Simulation summary

GaTeSiAs, free-standing 2D crystal, bilayer, 180° twist, Te on top of As
functional: HSE06+D3
computed band-gap energy: 1.48 eV